DFT results

Y6SnAs2Se3 (space group C2/m) / r²SCAN+rVV10 / states at the Fermi level: 0.29 per eV per atom
W-Mn-Pt compound WMnPt14 (space group No. 123) / r2SCAN meta-GGA / states at the Fermi level: 0.98 per eV per atom
Rb3Na2ScF9 (rubidium sodium scandium fluoride) (space group No. 164) / r2SCAN meta-GGA / states at the Fermi level: 0.28 per eV per atom
Ba3As4P (space group No. 62) / r²SCAN+rVV10 / states at the Fermi level: 0.10 per eV per atom
Hf-Co-Ag compound Hf4CoAg (space group No. 123) / r2SCAN meta-GGA / states at the Fermi level: 0.54 per eV per atom
Ti-V-Ga compound TiV3Ga2 (space group No. 12) / r2SCAN meta-GGA / states at the Fermi level: 0.49 per eV per atom
Ni2MnRhO6 (nickel manganese rhodium oxide) (space group No. 146) / r²SCAN+U / states at the Fermi level: 0.42 per eV per atom
Nb-V-Al compound NbVAl6 (space group No. 123) / r2SCAN meta-GGA / states at the Fermi level: 0.15 per eV per atom
Ti3SbS8 (space group No. 166) / r²SCAN+rVV10 / states at the Fermi level: 0.26 per eV per atom
Ta4CrSi3 (space group I4/mcm) / r2SCAN meta-GGA / states at the Fermi level: 0.45 per eV per atom
AgAu6Sb (silver gold antimonide) (space group No. 69) / r2SCAN meta-GGA / states at the Fermi level: 0.27 per eV per atom
La-Ga-Al compound LaGa2Al6 (space group No. 123) / r2SCAN meta-GGA / states at the Fermi level: 0.45 per eV per atom
Ba2Pd (space group P63mc) / r²SCAN+rVV10 / states at the Fermi level: 0.43 per eV per atom
beta-FeB (space group Pnma) / r2SCAN meta-GGA / states at the Fermi level: 0.42 per eV per atom
Ta-Rh compound Ta3Rh (space group No. 223) / r2SCAN meta-GGA / states at the Fermi level: 0.37 per eV per atom
Ba-Sr-Ir compound BaSr2Ir (space group No. 8) / r²SCAN+rVV10 / states at the Fermi level: 0.54 per eV per atom
Ba2SrMgIn2 (space group Pmc21) / r2SCAN meta-GGA / states at the Fermi level: 1.05 per eV per atom
SrIr2Zn3 (space group Cmcm) / r2SCAN meta-GGA / states at the Fermi level: 0.51 per eV per atom
Mg-Ni-Sn compound Mg2NiSn (space group No. 194) / r2SCAN meta-GGA / states at the Fermi level: 0.28 per eV per atom
HfSbSe4 (space group No. 12) / r²SCAN+rVV10 / states at the Fermi level: 0.33 per eV per atom
ScPd3Pt (space group C2/m) / r2SCAN meta-GGA / states at the Fermi level: 0.55 per eV per atom
YCo2Ge2 (space group P4/nmm) / r2SCAN meta-GGA / states at the Fermi level: 0.60 per eV per atom
Ra4Ni3CoS8 (space group Amm2) / r2SCAN meta-GGA / states at the Fermi level: 0.26 per eV per atom
Ca2Pd4ZnGe3 (calcium palladium zinc germanide) (space group No. 115) / r2SCAN meta-GGA / states at the Fermi level: 0.47 per eV per atom
Y3Mg3RhPtCu (space group No. 174) / r2SCAN meta-GGA / states at the Fermi level: 0.76 per eV per atom
Ni-Cu-Au compound NiCu4Au2 (space group No. 139) / r2SCAN meta-GGA / states at the Fermi level: 0.40 per eV per atom
Sc-Ir-Cu compound Sc6IrCu5 (space group No. 65) / r2SCAN meta-GGA / states at the Fermi level: 0.65 per eV per atom
Sc-Cu-Ga compound Sc6Cu2Ga (space group No. 71) / r2SCAN meta-GGA / states at the Fermi level: 0.83 per eV per atom
Mg-Rh-Al compound MgRh2Al (space group No. 225) / r2SCAN meta-GGA / states at the Fermi level: 0.27 per eV per atom
La8Sn5As (lanthanum tin arsenide) (space group No. 82) / r2SCAN meta-GGA / states at the Fermi level: 0.84 per eV per atom
Y-Cu-Al compound YCuAl2 (space group No. 166) / r2SCAN meta-GGA / states at the Fermi level: 0.53 per eV per atom
CsH2TeCl8 (space group No. 2) / r²SCAN+rVV10 / states at the Fermi level: 0.70 per eV per atom